Simulation summary

LaNbCo4 (F-43m, No. 216) by MACE-MPA-0 (machine-learned potential) → volume of the conventional unit cell (24 atoms) 346.9 Å³
W2TiSi3 (Cm, No. 8) by r2SCAN meta-GGA → cell volume V 174.5 Å³, number of atoms in the cell 12, volume per atom 14.54 Å³
B1 YBi by DFT-LDA → cell volume V (Z = 4) 236.3 Å³
LiAlC4N4 (P-43m, No. 215) by PET-OMAD-S+D3(BJ) (machine-learned potential) → unit cell volume 204.3 Å³, number of atoms in the cell 10
CuInGe2P4 (I-42m) by r²SCAN+rVV10 → unit-cell volume (16 atoms) 327.0 Å³
NiAs-type CoAs by PET-OMat-S (machine-learned potential) → volume of the unit cell (Z = 2) 55.56 Å³, volume per atom 13.89 Å³
Sn3Se2S2 (P-1, No. 2) by PET-OMat-S (machine-learned potential) → volume of the unit cell (7 atoms) 197.1 Å³
Al2Se2Te (Immm, No. 71) by WC → volume of the unit cell 236.4 Å³, number of atoms in the cell 10
Cr5Cu (P2/m, No. 10) by HSE06 hybrid DFT → conventional cell volume 67.40 Å³, number of formula units Z 1, volume per atom 11.23 Å³
Be2SnSiAs4 (I-4, No. 82) by r²SCAN+rVV10 → unit cell volume (16 atoms) 325.8 Å³
Cu2AuAl (F-43m) by SCAN → unit cell volume (16 atoms) 216.1 Å³
VNb2N3 (Cm) by PET-OMAD-S (machine-learned potential) → unit cell volume 119.6 Å³, number of formula units Z 2, volume per atom 9.967 Å³
SrNiBN (P4/nmm, No. 129) by r²SCAN+rVV10 → unit-cell volume 104.1 Å³, number of formula units Z 2
RbKAl2F8 (Cmmm) by PET-MAD-S 1.6 (machine-learned potential) → unit cell volume 320.5 Å³, number of formula units Z 2
Hg2SO4 (P2/c, No. 13) by r²SCAN+D3(BJ) → cell volume 232.5 Å³, number of atoms in the cell 14
Si4SnGe3 (P-43m, No. 215) by DFT (PBEsol) → unit cell volume 180.9 Å³, number of atoms in the cell 8
NaAlS2 (I-42d) by HSE06+D3 → unit-cell volume (Z = 4) 341.3 Å³
CaMg5As4 (P-3m1) by HSE12 → volume of the conventional unit cell (Z = 1) 222.1 Å³
ScVO3 (R3c, No. 161) by r2SCAN meta-GGA → unit cell volume (hexagonal axes, 30 atoms) 323.7 Å³, volume per atom 10.79 Å³
AgGeP (R3m, No. 160) by PET-OMAD-S (machine-learned potential) → unit cell volume (hexagonal axes) 165.0 Å³, number of atoms in the cell 9, volume per atom 18.34 Å³
CsSmP2S6 (P21) by r2SCAN meta-GGA → unit-cell volume (Z = 2) 540.4 Å³
Pb5CdSeTe5 (P3m1, No. 156) by r2SCAN meta-GGA → unit-cell volume (Z = 1) 392.9 Å³, volume per atom 32.74 Å³
Cr23C6 (Fm-3m, No. 225) by r²SCAN+rVV10 → unit cell volume 1198 Å³, number of atoms in the cell 116
SnCo3Ge2 (P6/mmm) by r2SCAN meta-GGA → unit-cell volume 85.82 Å³, number of atoms in the cell 6